[r2SCAN] MoFeRh14 (P4/mmm, no. 123): 4d-projected local density of states at the Fermi level per eV per molybdenum atom = 0.66, 3d-projected local density of states at the Fermi level per eV per iron atom = 0.57, 4d-projected local density of states at the Fermi level per eV per rhodium atom = 1.08
[r2SCAN] Fe4Ni3 (P-1, no. 2): 3d-projected local density of states at the Fermi level per eV per iron atom = 0.65, 3d-projected local density of states at the Fermi level per eV per nickel atom = 0.49
[r2SCAN] Ni2ZnP (Pnma): 3d-projected local density of states at the Fermi level per eV per nickel atom = 0.30, 3d-projected local density of states at the Fermi level per eV per zinc atom = 0.007, 3p-projected local density of states at the Fermi level per eV per phosphorus atom = 0.21
[r²SCAN+U] La2Ti3VO10 (C222, no. 21): 5d-projected local density of states at the Fermi level per eV per lanthanum atom = 0.016, 4f-projected local density of states at the Fermi level per eV per lanthanum atom = 0.016, 3d-projected local density of states at the Fermi level per eV per titanium atom = 0.30, 3d-projected local density of states at the Fermi level per eV per vanadium atom = 0.11, 2p-projected local density of states at the Fermi level per eV per oxygen atom = 0.010